DFT results

B19 TiAu (Pmma), -3% biaxial strain in the (100) plane | EAM (force field) | lowest optical-branch frequency at the BZ center (negative for an imaginary mode) 50.83 cm^-1